Calculated properties

Formula	Symmetry	Case	Functional	Result
Co3Al2Ge	No. 65	-	vdW-DF2	ΔE_f -0.3 eV per atom
PtZn4(321) surface	No. 229	-	r²SCAN	surface energy per unit area 1.1 J/m2
La2MnIr3Sb4	P-4m2	-	r²SCAN	mean Bader charge on lanthanum atoms 1.60 e; mean Bader charge on manganese atoms 0.59 e; mean Bader charge on iridium atoms -1.29 e; mean Bader charge on antimony atoms 0.02 e
CrNi6Ga	No. 123	-	r²SCAN	hyperbolic spectral bandwidth Δ(ħω) 0.00 eV; mean interband ε″ (800–2500 nm) 57
C13H9NO2	No. 4	-	r2SCAN+rVV10	shortest H–N distance 1.01 Å; shortest C–H distance 1.08 Å; shortest C–O distance 1.24 Å; shortest C–N distance 1.36 Å; minimum C–C interatomic distance 1.37 Å
HfO2(011) (Pbca) covered by GeO2(10-10) (P3_121)	-	-	r2SCAN+rVV10	interface separation energy 2.66 J/m2; minimum atom–atom distance between film and substrate 1.75 Å; interface dipole (ID) 2.84 eV
RbRaBi	No. 194	-	r2SCAN+rVV10	EFG V_zz (Rb) 3.96 ×10²¹ V/m²; (V_xx − V_yy)/V_zz at the Rb site 0.00; absolute value of the nuclear quadrupole coupling constant of rubidium 12.8 MHz; Rb NQR frequency ν_NQR (highest line) 6.39 MHz; EFG V_zz (Ra) -9.90 ×10²¹ V/m²; (V_xx − V_yy)/V_zz at the Ra site 0.00
Zr2GaAl2	No. 43	-	r²SCAN	lightness in the CIE L*a*b* color space 76; CIELAB red-green coordinate a* 1; CIELAB b* 1; CIELAB chroma C* 1
Sc4MgGa3	R-3m	-	r²SCAN	ε_2 at 0.5 eV excluding the intraband (Drude) term 16; ε_2 at 0.75 eV excluding the intraband (Drude) term 16; ε_2 at 1 eV excluding the intraband (Drude) term 16; ε_2 at 1.25 eV excluding the intraband (Drude) term 17; ε_2 at 1.5 eV excluding the intraband (Drude) term 30; ε_2 at 2 eV excluding the intraband (Drude) term 27
Bi2InS4I	No. 12	-	PET-MAD-S 1.6 (machine-learned potential)	ΔE_f -0.6 eV per atom
Ba3Au2Al3	No. 63	-	r²SCAN	Ba 5d PDOS at E_F (states/eV/Ba atom) 0.67; Au 5d PDOS at E_F (states/eV/Au atom) 0.092; Al 3p PDOS at E_F (states/eV/Al atom) 0.71
Ag3Ga3SiSe8	No. 81	hole carriers	r2SCAN+SOC	S at carrier concentration 1e+18 cm⁻³ and T = 300 K 634 uV/K; S at carrier concentration 1e+19 cm⁻³ and T = 300 K 436 uV/K; S at carrier concentration 1e+20 cm⁻³ and T = 300 K 243 uV/K; S at carrier concentration 1e+21 cm⁻³ and T = 300 K 76 uV/K
HfV2Co	No. 99	-	r²SCAN	mean atomic volume 15 A^3/atom
Ti2Si	No. 189	-	r²SCAN	average DOS within approximately ±0.4 eV of the Fermi level 0.626 states/eV per atom
GaSe2	No. 1	uniaxial strain ∥ [100]: +1.6%	HSE	maximum first-shell bond length around selenium 2.511 Å
Li2ScPuTe4	No. 10	-	HSE	calculated E_g 1.3 eV